First-principles data

- Ge2SiSn (space group P-4m2): GFN1-xTB (tight binding) volume of the unit cell 101.0 Å³, number of formula units Z 1
- Nb3C2 (space group P4/mbm): PET-MAD-S 1.6 (machine-learned potential) volume of the unit cell 121.7 Å³, number of formula units Z 2
- Ga11In12P23Si2 (space group Pm): r²SCAN volume of the unit cell (48 atoms) 1100 Å³
- tetragonal BaO3Ti (space group P4mm): rigid-ion Morse (force field) (remark: doubtful) volume of the unit cell 64.13 Å³, number of formula units Z 1
- Al7Cu24Sb (space group Pm-3m): LDA volume of the unit cell (Z = 1) 377.9 Å³, volume per atom 11.81 Å³
- C2Zr3 (space group C2/m): r²SCAN volume of the unit cell (Z = 4) 314.8 Å³, volume per atom 15.74 Å³
- Bi2CaSe4 (space group P2/m): HSE06 volume of the unit cell (7 atoms) 208.5 Å³
- AlGeMo (space group P3212): r²SCAN volume of the unit cell 134.2 Å³, number of atoms in the cell 9
- AsSSe2Zn (space group P-1): r2SCAN+D3(BJ) volume of the unit cell 226.5 Å³, number of formula units Z 2
- BiCuSe3Sn (space group P21/m): GGA-PBEsol volume of the unit cell 296.6 Å³, number of atoms in the cell 12, volume per atom 24.72 Å³
- BaHgO2 (space group R-3m): r²SCAN volume of the unit cell (hexagonal axes, 12 atoms) 286.1 Å³, volume per atom 23.84 Å³
- GeSi2N4 (space group Pm): GGA-PBE volume of the unit cell 158.2 Å³, number of formula units Z 2